| Formula | Space group | Theory | Total magnetic moment per atom [μ_B/atom] |
|---|---|---|---|
| half-Heusler BiLuPt | - | PBE | 0.00 |
| BiCNTh2 | Cmme, #67 | r2SCAN | 0.00 |
| CMg2Re2Si2 | I4/mmm, #139 | r2SCAN | 0.05 |
| IBrCl | P21/c | r²SCAN+rVV10 | 0.00 |